DFT results

carbon dioxide-III
functional: HSE06+D3
remark: doubtful: two programs disagree under rVV10
a-axis lattice constant: 5.581 Å
b-axis length: 4.972 Å

HfPtSi (No. 216), -2% [001] uniaxial strain
functional: DFT (LDA)
strain energy per atom: 3.468 meV per atom
uniaxial stress σ (positive in tension): -3.080 GPa

Co₂Fe₃Nb(PO₄)₆ (No. 146)
functional: r²SCAN+U
E above hull: 27 meV per atom
D_calc: 3.57 g/cm3

FeTa₄S₈ (No. 194)
functional: DFT (r2SCAN)
absolute local spin moment on Fe including SOC: 3.20 μ_B
net spin magnetic moment including spin–orbit interaction: 3.24 μB per formula unit

Pd(111) coating on berlinite-structured GaPO₄(011̄2)
functional: r²SCAN+rVV10
interface distance d_int: 2.01 Å

PbSnS2 (R-3m)
functional: DFT (r2SCAN)
a-axis lattice constant: 4.169 Å
lattice constant c: 20.43 Å
D_calc: 6.319 g/cm3
mean NN distance: 2.932 Å
min. Sn–1NN distance: 2.915 Å
longest Sn bond length in the first coordination shell: 2.915 Å
expt.: PbSnS2 (teallite, Pnma): density 6.36 g/cm³ (measured specific gravity)

Ba₄Cu (No. 221), cell parameters taken from Ba₄Pt
functional: DFT (LDA)
density of states N(E) averaged over approximately EF ± 0.2 eV: 1.164 states/eV per atom

Sr₂PtAl (No. 160)
functional: MACE-MPA-0 (machine-learned potential)
E_f: -0.66 eV/atom

TlAg2ScF6 (R-3)
functional: DFT (r2SCAN)
magnitude of CQ(Sc): 2.45 MHz
highest Sc NQR frequency: 0.525 MHz
EFG tensor eigenvalue Vzz for F: 3.46 ×10²¹ V/m²
asymmetry parameter of the electric field gradient at F: 0.40

La₄NiO₈ (No. 65), [010]–[001] shear strain: +1.5%
functional: DFT (r2SCAN)
strain energy per atom: -4.472 meV per atom
shear stress: 1.054 GPa

LiTi₃Cl₈ (No. 8)
functional: r²SCAN+U+rVV10 shifted to the HSE06 gap
calculated absorption onset energy minus bandgap: 0.24 eV
photon energy hν at the 10 per micron onset of direct absorption: 1.06 eV
linear absorption coefficient (direct transitions, 589 nm): 0.17 per μm
ideal solar cell efficiency for a 0.5 μm thick absorber with direct absorption only: 18.0 %

Ni(111) coating on rock salt-structured LiF(001)
functional: r²SCAN+rVV10 with HSE06 band edges
ΦBn: 6.44 eV

Fe2C (Pnnm), neutral C vacancy, C-rich
functional: DFT (r2SCAN)
formation energy before relaxation: -0.34 eV
ΔM_net: 2.7 μ_B

RuS₃O₉ (No. 9)
functional: r²SCAN shifted to the HSE06 gap
principal refractive index at 589 nm (axis inclined 11° to c): 1.87
nb(589 nm): 1.93
principal refractive index at 589 nm (51° from a): 2.38

SBT (SrBi₂Ta₂O₉) (No. 41), neutral tantalum vacancy (VTa), Ta-rich conditions
functional: DFT (r2SCAN)
remark: Another defect let the crystal relax to a form that is 5 meV per atom lower, so the crystal is unstable at 0 K
formation energy before relaxation: 20.05 eV
ΔM_net: 1 μ_B

SrVH₂O (No. 140)
functional: DFT (r2SCAN)
G: 71.6 GPa
E: 173 GPa
Poisson ratio: 0.21
D_calc: 4.59 g/cm3
incompressibility K: 98.1 GPa
universal anisotropy: 0.08